MgMnRh4Al2 intermetallic [P4/mmm]; r2SCAN; largest spin moment within a sphere: 3.82 μB
Sc4CoNi2 intermetallic [R-3m]; r2SCAN; largest spin moment within a sphere: 0.98 μB
cerium boride CeB6 [Pm-3m]; r2SCAN; largest spin moment within a sphere: 0.95 μB; vs measured: ordered moment 0.7 μB (CaB6 type, for Ce, 1.3 K)
RbAuUTeSe2 [Cmcm]; r²SCAN+rVV10; largest spin moment within a sphere: 2.07 μB
Nb2Co2Au [P4/mbm]; r2SCAN; largest spin moment within a sphere: 1.09 μB; mean spin splitting in the top 1 eV of filled states: 0.078 eV; mean spin splitting in the bottom 1 eV of empty states: 0.076 eV; largest spin polarisation of a current: 19 %; best other order less best altermagnet: 11 meV per magnetic atom
Sc2FeAl3 intermetallic [P6_3/mmc]; r2SCAN; largest spin moment within a sphere: 2.54 μB; best other order less best altermagnet: -11 meV per magnetic atom
barium vanadium oxide BaV7O9 [P4/mmm]; r²SCAN+U; largest spin moment within a sphere: 1.42 μB
La3Mn4Sn4 intermetallic [Immm]; r2SCAN; largest spin moment within a sphere: 4.05 μB; best other order less best altermagnet: -115 meV per magnetic atom
Li2EuGeSeS3 [Cm]; r2SCAN; largest spin moment within a sphere: 6.88 μB
V2MnPd9 intermetallic [P4/mmm]; r2SCAN; largest spin moment within a sphere: 4.25 μB
magnesium zinc manganese sulfide MgZnMn4S8 [I-4m2]; r2SCAN; largest spin moment within a sphere: 3.64 μB; mean spin splitting in the top 1 eV of filled states: 0.142 eV; mean spin splitting in the bottom 1 eV of empty states: 0.050 eV; largest spin polarisation of a current: 25 %; best other order less best altermagnet: 3.8 meV per magnetic atom
scandium iron silicide ScFe6Si6 [P6/mmm]; r2SCAN; largest spin moment within a sphere: 2.24 μB; best other order less best altermagnet: -276 meV per magnetic atom
Ti7In5 intermetallic [C2/m]; r2SCAN; largest spin moment within a sphere: 0.99 μB
Ba2Co(PO4)2 [P2_1/c]; r²SCAN+U; largest spin moment within a sphere: 2.62 μB; best other order less best altermagnet: -0.9 meV per magnetic atom
alluaudite-type NaMn3(HPO4)2(PO4); r²SCAN+U; largest spin moment within a sphere: 4.31 μB; best other order less best altermagnet: -3.3 meV per magnetic atom
thallium cadmium iron chloride TlCdFeCl5 [C2/c]; r²SCAN+U+rVV10; largest spin moment within a sphere: 3.51 μB
Li2MnSiO4 [Pc]; r²SCAN+U; largest spin moment within a sphere: 4.06 μB; best other order less best altermagnet: -3.2 meV per magnetic atom
Zr4TiAl3 intermetallic [Pmma]; r2SCAN; largest spin moment within a sphere: 1.30 μB; best other order less best altermagnet: -79 meV per magnetic atom